First-principles data

Ru3Ga4 [P-1], neutral gallium vacancy (7-fold site), 35-atom cell, Ga-rich by r2SCAN meta-GGA (remark: doubtful: it includes the strain energy of another functional's geometry) -> defect formation energy 2.04 eV
ordered Ta0.5Nb0.5Al3 [C2/m], neutral niobium-on-aluminum antisite (next to 8 Al, 3 Nb and 1 Ta), 24-atom cell, from the pure elements by DFT (PBE) -> defect formation energy 1.74 eV
Hf2TaNbC4 [C2/m], neutral hafnium vacancy (site 3 of 3), 32-atom cell, from the pure elements by SevenNet-l3i5 (machine-learned potential) -> defect formation energy 6.32 eV
Ge3Si5 [Cm], neutral Si vacancy (site 1 of 5), 32-atom cell, Si-rich by DFT (PBE) (remark: doubtful: it includes the strain energy of another functional's geometry) -> defect formation energy 3.17 eV
SnPb5S4Se2 [P2/m], neutral tin-on-selenium antisite (site 1 of 2), 24-atom cell, from the pure elements by r2SCAN meta-GGA -> defect formation energy 2.66 eV
TiNi6Al [P4/mmm], neutral titanium vacancy, 32-atom cell, from the pure elements by PET-OMat-S (machine-learned potential) -> defect formation energy 4.24 eV
NbWGeSi3 [Pm], neutral niobium vacancy (next to 2 Ge and 8 Si), 24-atom cell, from the pure elements by DFT (PBEsol) -> defect formation energy 3.85 eV
TiNbCN [R3m], neutral N vacancy, 28-atom cell, from the pure elements by DFT (PBE) (remark: doubtful: it includes the strain energy of another functional's geometry) -> defect formation energy 1.88 eV
ReSTe [I-4m2], neutral hydrogen in an interstitial position, 24-atom cell, from the pure elements by r2SCAN meta-GGA -> defect formation energy 1.53 eV
Ca3Ag3AsP2 [P3], neutral Ca vacancy, 27-atom cell, from the pure elements by DFT (PBEsol) -> defect formation energy 3.85 eV
ZrWN2 [P-6m2], neutral tungsten vacancy, 32-atom cell, from the pure elements by r2SCAN meta-GGA (remark: doubtful: it includes the strain energy of another functional's geometry) -> defect formation energy -1.87 eV
ordered Si0.875Ge0.125 [Cm], neutral silicon-on-germanium antisite, 32-atom cell, Si-rich by r2SCAN meta-GGA -> defect formation energy 0.15 eV